{"compound": "NdCu9Al2", "space_group": "I4_1/amd", "method": "r2SCAN", "permittivity at 633 nm (ε1)": -12, "permittivity at 633 nm (ε2)": 9.3}
{"compound": "Bi6CoO8(SO4)2", "space_group": "C2", "method": "r²SCAN+U", "Curie Weiss temperature [K]": -1.2}
{"compound": "Ni2IrCu", "space_group": "P4/mmm", "method": "r2SCAN", "largest spin moment within a sphere [μB]": 0.63}
{"compound": "Pd3Ag2Pb", "space_group": "Cmmm", "method": "r2SCAN", "volume [Å³ per atom]": 17}
{"compound": "ZnIn2SnP4", "space_group": "I-42m", "system": "Mg on In's site", "method": "HSE06", "transition level above valence band (0/-1) [eV]": 0.03, "transition level below conduction band (0/-1) [eV]": 1.42}
{"compound": "amorphous Hf57Si35Sr8 oxide", "method": "r²SCAN+rVV10", "remark": "a learned potential made the glass", "harmonic heat capacity (100 K) [J/(g K)]": 0.142, "harmonic heat capacity (150 K) [J/(g K)]": 0.211, "harmonic heat capacity (200 K) [J/(g K)]": 0.266, "harmonic heat capacity (250 K) [J/(g K)]": 0.309, "harmonic heat capacity (300 K) [J/(g K)]": 0.343, "harmonic heat capacity (400 K) [J/(g K)]": 0.389}
{"compound": "Mg3CdSe4", "space_group": "R-3m", "system": "on the lattice of Mg3ZnSe4", "method": "LMBJ", "calculated smallest direct gap [eV]": 2.534}
{"compound": "SrMo2O4(AsO4)2", "space_group": "P2_1/c", "method": "r2SCAN", "mean on site force constant (Sr) [N/m]": 64, "mean on site force constant (Mo) [N/m]": 769, "mean on site force constant (As) [N/m]": 762, "mean on site force constant (O) [N/m]": 279}